DFT results

La₃Pd₂NiSn₃(10-10) slab [P-62m], 19.7-Å-thick slab | PBEsol | calculated band gap Eg: 0.0 eV
FeCu₄S₅ [I-4] | BEEF-vdW | calculated band gap Eg: 0.0 eV